According to AMSET without the carriers' screening of phonons (r2SCAN's bands fitted to HSE06's, with spin-orbit coupling), In2Se3 (R3m) (temperature: 600, bands: hse06, carriers: holes, doping: 19) has a p-type carrier mobility at 600 K computed with AMSET of 5 cm²/(V s), an AMSET hole mobility along the second-best axis at 600 K of 7 cm²/(V s), a POP share of the total hole scattering rate at 600 K (pure crystal) of 81 %, a polar optical phonon scattering rate of holes in the pure crystal at 600 K of 253.6 per ps, a μp from AMSET at 600 K and 10¹⁹ holes/cm³ of 4 cm²/(V s) and an AMSET-predicted p-type electrical conductivity at a carrier density of 10¹⁹ cm⁻³ and T = 600 K of 7 S/cm.